Simulation summary

* Ga2BaGe2 (space group P-3m1, #164), (11-20) surface plane, 10.8-Å-thick slab: r2SCAN meta-GGA surface energy σ 0.5 J m-2
* AlCrHf (space group Amm2, #38): r²SCAN with spin–orbit coupling magnetization due to electron spin 0.27 T
* NiCuTeO6 (space group P42nm, #102): r²SCAN+U Bader partial charge averaged over Cu sites 1.50 e, Bader partial charge averaged over Ni sites 1.55 e, Bader partial charge averaged over Te sites 3.40 e, Bader partial charge averaged over O sites -1.07 e
* melt-quenched amorphous Al2O3, F_i defect, site-averaged, EF at the VBM, chemical potential referenced to molecular F2: r2SCAN meta-GGA (remark: the same calculation in HSE06 failed its lab check; a learned potential made the glass) formation energy in charge state 0 -1.18 eV, formation energy in charge state -1 -1.01 eV